Calculations on WNiP2 in P63/mmc with r²SCAN yield an average imaginary part of the interband relative permittivity (800–2500 nm) of 25.
Calculations on a-Ti37Zr27B20Si16 with r²SCAN (remark: a learned potential made the glass) yield a mass density of 5.11 g/cc.
With r2SCAN+rVV10, we obtain for LaYAg2Bi4 in P4mm a η of the EFG at Ag of 0.55.
Calculations on ZnTe (110) on top of NaTmS2 (10-14) with r2SCAN+rVV10 yield an ideal work of separation of 0.277 J m-2, a shortest nearest-neighbour distance across the interface of 2.41 Å and an interfacial dipole shift of 0.619 eV.
With GGA-PBEsol, we obtain for CsK2Nb3O9 in P3m1 (remark: doubtful) a hole effective mass mh* harmonically averaged over directions of 1.730 m_e.
Calculations on holes in BaCaGe in Pnma with HSE06+SOC yield a maximum power factor divided by relaxation time at 300 K of 9.6 ×10¹⁰ W/(m K² s), a maximum power factor divided by relaxation time at 600 K of 20 ×10¹⁰ W/(m K² s) and a maximum power factor divided by relaxation time at 900 K of 29 ×10¹⁰ W/(m K² s).
With r2SCAN+DMFT at 600 K with a fixed double counting, paramagnetic, we obtain for Mn2Fe2AlB4 in Immm (double counting: fixed, bands: r2scan, kelvin: 600) a DMFT gap in the paramagnetic phase of 0.0 eV, a largest long-lived local moment along one axis in paramagnetic DMFT of 0.90 μB and a largest DMFT instantaneous on-site magnetic moment (z component) of 1.88 μB.
With r²SCAN, we obtain for Pd13Te2 in P-1 a formation energy per atom of -0.1 eV atom⁻¹.